Computed values

PdCo2Nb8Sb4 (space group I-42m) by r2SCAN -> states at the Fermi level per eV per atom of its element (Nb 4d) 0.92, states at the Fermi level per eV per atom of its element (Co 3d) 1.13, states at the Fermi level per eV per atom of its element (Pd 4d) 0.17, states at the Fermi level per eV per atom of its element (Sb 5s) 0.008, states at the Fermi level per eV per atom of its element (Sb 5p) 0.11
Fe2Pt2PdNi2 (space group C2/m) by PET-OMat-S (machine-learned potential) -> lowest optical phonon at the zone centre (negative if imaginary) 108.0 cm⁻¹